Computed values

According to PBEsol, the Si3GeSn2 (100) surface (space group Imm2, orthorhombic) (hydrogen-terminated film, 4.1 Å thick) has a film thickness t between the outermost non-hydrogen atom centers of 2.266 Å and a minimum pair distance r_min (H atoms omitted) of 2.335 Å.